Calculations on MoVS3Te (P3m1) with PBE+D3(BJ) (remark: another spin order may be lower) yield a net moment of 0.66 μB/formula unit.